## K₃P (potassium phosphide) (space group P6₃/mmc), (101̄1) surface, K-terminated, with 2 K beneath
r2SCAN+rVV10 results
E_CBM − ESS (lowest unoccupied surface state): 0.31 eV
direction-averaged surface stress (tensile positive): 0.4 N/m

## CaMg₃SiN₄ (001) surface (space group I4₁/a), Ca-terminated, with N beneath
r²SCAN results
E_CBM − ESS (lowest unoccupied surface state): 1.07 eV
direction-averaged surface stress (tensile positive): 1.1 N/m

## Sr₂H₃I (101̄0) surface (space group P3̄m1), terminated by half a layer of HI, with SrH beneath
r²SCAN results
E_CBM − ESS (lowest unoccupied surface state): 0.34 eV
direction-averaged surface stress (tensile positive): 0.0 N/m

## Ge(SeO₃)₂ (001) surface (space group P2₁/c), O-terminated, with Se beneath
r²SCAN results
E_CBM − ESS (lowest unoccupied surface state): 0.29 eV
direction-averaged surface stress (tensile positive): 1.4 N/m

## Ni₂Te₃O₈ (001) surface (space group C2/c), O-terminated, with Te beneath
r2SCAN+U results
E_CBM − ESS (lowest unoccupied surface state): 0.42 eV
direction-averaged surface stress (tensile positive): 0.2 N/m

## Ca₂BiO₂(AsO₄) (space group Cmc2₁), (110) surface, O-terminated, with CaO beneath
r²SCAN results
E_CBM − ESS (lowest unoccupied surface state): 0.12 eV
direction-averaged surface stress (tensile positive): 0.9 N/m